Compound	Space group	Method	Remark	Result
BiLi₃S₃	P4/nmm	r2SCAN+rVV10	-	cell volume V 273.1 Å³; number of atoms in the cell 14
Al7PSb6	I-4m2	r2SCAN+D4	-	volume of the unit cell 776.7 Å³; number of formula units Z 2
IrMgNbRu	F4̄3m	TPSS	-	unit cell volume 246.2 Å³; number of atoms in the cell 16; volume per atom 15.39 Å³
galena (PbS)	-	DFT (PBEsol)	-	cell volume V 205.6 Å³; number of formula units Z 4; volume per atom 25.70 Å³
La₁₁O₃₆V₁₂	P1	r2SCAN+U	-	conventional cell volume 714.5 Å³; number of formula units Z 1
AuHO₂	Pa3̄	PET-OMat-S (machine-learned potential)	-	unit-cell volume 155.5 Å³; number of atoms in the cell 16
LaNi₂P₂	P4/nmm	r2SCAN meta-GGA	-	cell volume V 154.2 Å³; number of formula units Z 2
Mg₇Tl₂	P3̄1m	r2SCAN meta-GGA	-	unit cell volume 209.3 Å³; number of formula units Z 1
S₂Sc₂Se	I4̄m2	PET-OMat-S (machine-learned potential)	-	unit cell volume (10 atoms) 245.3 Å³
RuIr7	Fm-3m	vdW-DF3-opt1	-	volume of the unit cell 452.1 Å³; number of atoms in the cell 32
B₂Ga₅InSb₈	R3m	HSE06 hybrid DFT	-	unit cell volume (hexagonal axes) 1287 Å³; number of formula units Z 3; volume per atom 26.81 Å³
Fe₆GaGe₂	P6̄2m	HSE06 hybrid DFT	doubtful	cell volume (9 atoms) 121.8 Å³
HfIr	Cmcm	r2SCAN meta-GGA	-	unit-cell volume (8 atoms) 142.1 Å³; volume per atom 17.76 Å³
MnO₄W	P2/c	DFT (PBEsol)	-	cell volume (12 atoms) 135.1 Å³; volume per atom 11.26 Å³
ferroelectric orthorhombic O₂Zr	-	DFT (PBEsol)	-	cell volume 134.8 Å³; number of atoms in the cell 12; volume per atom 11.24 Å³
ordered W₀.₆Mo₀.₄N	P6̄m2	DFT (PBEsol)	-	cell volume (10 atoms) 100.4 Å³